r2SCAN+D3 predicts that BaN2 (barium nitride) (P4_2/mnm, #136) has an optical transmission window width above the lowest-energy plasmon of 0.63 eV, a width of the hyperbolic energy window of 0.43 eV, a CIELAB chroma C*ab of 64, a L* value of 68, a red–green coordinate a* of 19 and a CIE b* of 62.

r2SCAN+U gives Ac2CoCrO6 (actinium cobalt chromium oxide) (R-3, #148) a volume per atom of 12.0 Å³ per atom.

PBE0 gives RbSiF5 (Pna21) a theoretical E_gap of 10.18 eV.

r2SCAN predicts that PtGe2 (platinum germanide) (Pnnm, #58) has an ω_log of 12.7 meV, a λL (clean limit, r2SCAN) of 55 nm, a ξ0 (clean limit, r2SCAN) of 1127 nm and a twice the first moment of the Eliashberg function α²F(ω) in r2SCAN of 127 meV².